First-principles data

When CuNi$_{3}$Au$_{3}$In$_{3}$ [P3m1, No. 156] is calculated with r2SCAN meta-GGA (remark: doubtful: it includes the strain energy of another functional's geometry), the formation energy is -0.09 eV/atom.

We ran r2SCAN meta-GGA on the (110) facet of Y-Mn-Al compound YMn4Al8 [I4/mmm] (top layer a half-occupied layer of Mn, then 2 Al) and found that its site-projected magnetic moment of the outermost Mn atoms is 3.87 μ_B.

When elpasolite Cs2KLuF6 is calculated with r2SCAN meta-GGA, the number of electrons in occupied 4f states per Lu atom is 14, the DOS-weighted average of E − E$_{VBM}$ over occupied Lu 4f states is -0.27 eV, the number of electrons in occupied 2p states per F atom is 5.7 and the DOS-weighted average of E − E$_{VBM}$ over occupied F 2p states is -1.90 eV.

When V$_{4}$GaC$_{2}$S [P$\bar{6}$m2, No. 187] is calculated with r2SCAN meta-GGA, the electric field gradient V$_{zz}$ at Ga is -13.1 ×10²¹ V/m², the η of the EFG at Ga is 0.00, the modulus of the gallium nuclear quadrupole coupling e²Qq/h is 54.2 MHz, the max. NQR freq. (Ga) is 27.1 MHz, the electric field gradient V$_{zz}$ at C is 0.35 ×10²¹ V/m² and the η of the EFG at C is 0.00.

When Y$_{6}$PtZn$_{5}$ [Cmmm, No. 65] is calculated with r2SCAN meta-GGA, the nearest-neighbour bond length d(Y–Zn) is 3.01 Å and the nearest-neighbour bond length d(Y–Pt) is 3.02 Å.

When Hg$_{2}$Zn$_{2}$Se$_{3}$Te [Cm, No. 8] (+1.2% biaxial strain parallel to (001)) is calculated with DFT-LDA, the calculated E$_{gap}$ is 0.00 eV.

We ran r2SCAN meta-GGA on CaZrTi$_{2}$O$_{7}$ [C2/c, No. 15] and found that its average Ca Bader charge is 1.61 e, its average Zr Bader charge is 2.69 e, its average Ti Bader charge is 2.34 e and its average O Bader charge is -1.28 e.

We ran HSE06 hybrid DFT on KIrBeH$_{6}$ [P312, No. 149] and found that its calculated minimum direct band gap is 4.17 eV, its calculated E$_{g}$ (with SOC) is 3.23 eV and its calculated E$_{g}$^dir (with SOC) is 3.75 eV.

We ran r²SCAN+rVV10 on amorphous GeAsSe (atomic ratio Ge:As:Se = 31:19:50) (remark: a learned potential made the glass; this method failed its lab check; its conductivities tend to be low) and found that its AF thermal conductivity at room temperature is 0.172 W m⁻¹ K⁻¹ and its α(300 K) is 0.123 mm²/s.

When MgNi$_{2}$Al$_{9}$ [I4$_{1}$/amd, No. 141] is calculated with r2SCAN meta-GGA, the average Mg Bader charge is 1.51 e, the average Ni Bader charge is -3.13 e and the average Al Bader charge is 0.53 e.

When CuInAl$_{4}$S$_{8}$ [R3m, No. 160] is calculated with r2SCAN meta-GGA, the B/G is 2.07, the longitudinal sound velocity v$_{L}$ is 6.59 km s⁻¹, the transverse sound velocity is 3.57 km s⁻¹, the average sound velocity is 3.99 km s⁻¹, the Debye characteristic temperature is 449 K and the minimum lattice thermal conductivity is 1.1 W m⁻¹ K⁻¹.

We ran r2SCAN meta-GGA on ZrTa$_{2}$AlC$_{2}$ [P6$_{3}$/mmc, No. 194] and found that its CIELAB lightness is 75, its CIE 1976 a* coordinate is 0.00, its CIELAB b* is 2 and its colour coordinate C* (CIELAB) is 2.

When BaNiF$_{5}$ [P2$_{1}$2$_{1}$2$_{1}$, No. 19] is calculated with r²SCAN+U, the T$_{Curie}$ is 18 K, the mean-field transition temperature T$_{MF}$ is 41 K, the Weiss temperature θ$_{W}$ is 41 K, the bandwidth of the spin-wave dispersion is 42 meV, the stiffness constant D in the magnon dispersion E = Dq² is 31 meV Å² and the exchange stiffness constant is 0.13 pJ/m.

When Ni$_{4}$Ga$_{3}$ [R$\bar{3}$, No. 148] is calculated with r2SCAN meta-GGA, the electric field gradient V$_{zz}$ at Ga is -2.12 ×10²¹ V/m², the η of the EFG at Ga is 0.37, the modulus of the gallium nuclear quadrupole coupling e²Qq/h is 8.78 MHz and the max. NQR freq. (Ga) is 4.49 MHz.

When Tb$_{7}$NiI$_{12}$ [R$\bar{3}$, No. 148] is calculated with r²SCAN+rVV10, the formation energy is -1.43 eV/atom.

We ran r2SCAN meta-GGA on O$_\text{i}$ in amorphous ZnSnO$_{3}$ (site average at E$_{F}$ = E$_{v}$, μ from the O$_{2}$ molecule) (remark: the same calculation in HSE06 failed its lab check; a learned potential made the glass) and found that its E$_{form}$ for charge state +1 is 0.76 eV, its E$_{form}$ for charge state 0 is 0.96 eV, its E$_{form}$ for charge state -1 is 2.09 eV and its E$_{form}$ for charge state -2 is 2.79 eV.